First-principles data

We ran SevenNet-l3i5 (machine-learned potential) on Cu2HgSiO4 (Pmn21) and found that its shear modulus (Hill average) is 25.57 GPa, its Young's modulus (Hill average) is 70.52 GPa, its Poisson's ratio (Hill average) is 0.379, its longitudinal speed of sound in a polycrystal is 4.355 km/s, its transverse speed of sound in a polycrystal is 1.923 km/s and its elastic Debye temperature is 277.7 K.
We ran PET-OMAD-S (machine-learned potential) on TaRuGe (No. 62) and found that its shear modulus (Hill average) is 85.52 GPa, its Young's modulus (Hill average) is 227.5 GPa, its highest zone-centre vibration of the computed cell is 301.2 cm⁻¹, its Poisson's ratio (Hill average) is 0.330, its longitudinal speed of sound in a polycrystal is 5.090 km/s and its transverse speed of sound in a polycrystal is 2.563 km/s.
We ran PET-OMAD-S (machine-learned potential) on ScHfZr2 (Pnma) and found that its shear modulus (Hill average) is 37.85 GPa, its Young's modulus (Hill average) is 98.35 GPa, its Poisson's ratio (Hill average) is 0.299, its longitudinal speed of sound in a polycrystal is 4.186 km/s, its transverse speed of sound in a polycrystal is 2.240 km/s and its elastic Debye temperature is 264.5 K.
When RhPtIrAl₃ (No. 99) is calculated with PET-OMAD-S (machine-learned potential), the shear modulus (Hill average) is 74.68 GPa, the Young's modulus (Hill average) is 199.2 GPa, the elastic constant C11 is 307.0 GPa, the elastic constant C12 is 135.3 GPa, the elastic constant C13 is 176.3 GPa and the elastic constant C33 is 217.8 GPa.
We ran PET-OMAD-S (machine-learned potential) on ZrTa3C4 (C2/m) and found that its shear modulus (Hill average) is 156.3 GPa, its Young's modulus (Hill average) is 396.2 GPa, its Poisson's ratio (Hill average) is 0.267, its longitudinal speed of sound in a polycrystal is 6.268 km/s, its transverse speed of sound in a polycrystal is 3.533 km/s and its elastic Debye temperature is 521.3 K.
When InHO (No. 2) is calculated with vdW-DF2, the shear modulus (Hill average) is 9.58 GPa, the Young's modulus (Hill average) is 25.24 GPa and the Poisson's ratio (Hill average) is 0.318.
We ran r2SCAN on NaLiMnBr4 (I-4) and found that its shear modulus (Hill average) is 2.17 GPa, its Young's modulus (Hill average) is 5.95 GPa, its elastic constant C11 is 12.42 GPa, its elastic constant C12 is 6.32 GPa, its elastic constant C13 is 7.54 GPa and its elastic constant C33 is 7.28 GPa.
When Ba4TeSe3 (R-3m) is calculated with SevenNet-l3i5 (machine-learned potential), the shear modulus (Hill average) is 14.10 GPa, the Young's modulus (Hill average) is 36.85 GPa, the elastic constant C11 is 51.71 GPa, the elastic constant C12 is 21.56 GPa, the elastic constant C13 is 24.34 GPa and the elastic constant C33 is 42.84 GPa.